First-principles data

| formula | symmetry | method | result |
|---|---|---|---|
| YNiBi(110) on a CuGaSe2(110) substrate | - | r²SCAN+rVV10 | work of separation 1.28 J m⁻²; shortest interatomic distance across the interface 2.26 Å; interfacial dipole energy -1.19 eV |
| orthorhombic Ca4GaSnN2 | Amm2 | r2SCAN meta-GGA | reflectivity at 450 nm 38 %; reflectivity at 550 nm 47 %; reflectivity at 633 nm 48 %; reflectivity at 650 nm 49 % |